First-principles data

ZnNiNb2 (P4/mmm, #123) by r²SCAN => imaginary dielectric function ε2 (interband only) at 3 eV 20, imaginary dielectric function ε2 (interband only) at 5 eV 9.6
tetragonal Ni12P5 by r²SCAN => imaginary dielectric function ε2 (interband only) at 0.5 eV 58, imaginary dielectric function ε2 (interband only) at 0.75 eV 35, imaginary dielectric function ε2 (interband only) at 1 eV 36, imaginary dielectric function ε2 (interband only) at 1.25 eV 30, imaginary dielectric function ε2 (interband only) at 1.5 eV 25, imaginary dielectric function ε2 (interband only) at 2 eV 18
Hf6CoPt2 (Amm2) by r²SCAN => imaginary dielectric function ε2 (interband only) at 0.5 eV 102, imaginary dielectric function ε2 (interband only) at 0.75 eV 64, imaginary dielectric function ε2 (interband only) at 1 eV 47, imaginary dielectric function ε2 (interband only) at 1.25 eV 33, imaginary dielectric function ε2 (interband only) at 1.5 eV 24, imaginary dielectric function ε2 (interband only) at 2 eV 18
Mg6Sn2N (Fm-3m) by r²SCAN => imaginary dielectric function ε2 (interband only) at 3 eV 22, imaginary dielectric function ε2 (interband only) at 5 eV 4.6